Mn₂IrCo₂PdGa₂ in P4mm, No. 99
functional: r²SCAN
volume of the conventional unit cell: 106.1 Å³
number of formula units Z: 1

MgAg₂In in Fm3̄m, No. 225
functional: r²SCAN
volume of the conventional unit cell: 299.5 Å³
number of formula units Z: 4
volume per atom: 18.72 Å³

Ga5P2As3 in Imm2
functional: PET-OMAD-S+D3(BJ) (machine-learned potential)
volume of the conventional unit cell: 419.2 Å³
number of formula units Z: 2

Ba2CdAs2 in Ibam
functional: r2SCAN+rVV10
volume of the conventional unit cell (20 atoms): 646.0 Å³

HfScAu₈Zn₂ in P1̄, No. 2
functional: optPBE-vdW
volume of the conventional unit cell: 217.9 Å³
number of atoms in the cell: 12

CsLiP₂O₆ in I4̄2m, No. 121
functional: r²SCAN
volume of the conventional unit cell: 660.0 Å³
number of formula units Z: 4
volume per atom: 16.50 Å³

HfTiMnNiSi₂ in P2₁/m, No. 11
functional: r2SCAN+rVV10
volume of the conventional unit cell (12 atoms): 169.8 Å³
volume per atom: 14.15 Å³

TaWO₄ in Cmmm, No. 65
functional: PET-MAD-S 1.6 (machine-learned potential)
volume of the conventional unit cell (Z = 2): 136.5 Å³

Ta₅W₄Co in P4/mmm, No. 123
functional: SevenNet-l3i5 (machine-learned potential)
volume of the conventional unit cell: 165.2 Å³
number of formula units Z: 1

Bi₂Se₂S in P3m1, No. 156
functional: r2SCAN+D4
volume of the conventional unit cell (5 atoms): 143.8 Å³

LaSnTe₃ in P3̄1m, No. 162
functional: MACE-MPA-0+D3(BJ) (machine-learned potential)
volume of the conventional unit cell: 358.0 Å³
number of formula units Z: 2

paramontroseite vanadium dioxide in Pnma, No. 62
functional: PBEsol
volume of the conventional unit cell: 125.0 Å³
number of formula units Z: 4
volume per atom: 10.42 Å³

Ca₃Zn₂In₃ in Cmcm, No. 63
functional: r²SCAN
volume of the conventional unit cell: 817.3 Å³
number of formula units Z: 4

NbFeB2 in Amm2
functional: PBEsol
volume of the conventional unit cell: 77.52 Å³
number of atoms in the cell: 8

Y₆Ir₃Co₂NiZn₃ in Imm2, No. 44
functional: r²SCAN
volume of the conventional unit cell: 574.3 Å³
number of formula units Z: 2
volume per atom: 19.14 Å³

zinc arsenide (Zn₃As₂) in P4₂/nmc, No. 137
functional: r2SCAN+D3
volume of the conventional unit cell: 795.2 Å³
number of formula units Z: 8

Sn₂SSe in R3̄m, No. 166
functional: PBEsol
volume of the conventional unit cell (hexagonal axes): 298.4 Å³
number of formula units Z: 3
volume per atom: 24.87 Å³

MgCd₃Te₄ in P4̄m2, No. 115
functional: vdW-DF-cx
volume of the conventional unit cell: 273.6 Å³
number of formula units Z: 1
volume per atom: 34.20 Å³

LaMgZnIn₂ in I4̄m2, No. 119
functional: r²SCAN
volume of the conventional unit cell: 247.4 Å³
number of formula units Z: 2
volume per atom: 24.74 Å³

Sr₄Ag₂N in I4/mmm, No. 139
functional: r²SCAN
volume of the conventional unit cell (Z = 2): 430.5 Å³
volume per atom: 30.75 Å³

B20 rhodium germanide in P2₁3, No. 198
functional: r²SCAN
volume of the conventional unit cell: 118.3 Å³
number of formula units Z: 4

MgP₂ in P4₁2₁2, No. 92
functional: r2SCAN+rVV10
volume of the conventional unit cell: 547.2 Å³
number of formula units Z: 8

Ca₂TaMoO₆ in P2₁/c, No. 14
functional: r²SCAN
volume of the conventional unit cell: 243.2 Å³
number of atoms in the cell: 20

TaNiSi in F-43m
functional: MACE-MPA-0 (machine-learned potential)
volume of the conventional unit cell (Z = 4): 178.9 Å³

TaV₂N₃ in P31m, No. 157
functional: r²SCAN
volume of the conventional unit cell (Z = 2): 136.4 Å³

Ti₂GeO₅ in P3̄, No. 147
functional: r2SCAN+U
volume of the conventional unit cell (Z = 6): 620.2 Å³

Cd₅MgS₃Te₃ in Cm, No. 8
functional: PBEsol
volume of the conventional unit cell: 686.5 Å³
number of formula units Z: 2

BaSrNiAsO₆ in F4̄3m, No. 216
functional: PBEsol
volume of the conventional unit cell: 463.0 Å³
number of atoms in the cell: 40
volume per atom: 11.57 Å³

CdHgTe₂ in P3m1, No. 156
functional: PBE
volume of the conventional unit cell: 146.5 Å³
number of formula units Z: 1

SnGe₂ in P3m1, No. 156
functional: PBE
volume of the conventional unit cell (6 atoms): 168.0 Å³

CsLi₂Cl₃ in P4̄m2, No. 115
functional: LAK
volume of the conventional unit cell (Z = 1): 150.1 Å³

TiFeGe in P6̄2m, No. 189
functional: r²SCAN
volume of the conventional unit cell (9 atoms): 126.7 Å³
volume per atom: 14.08 Å³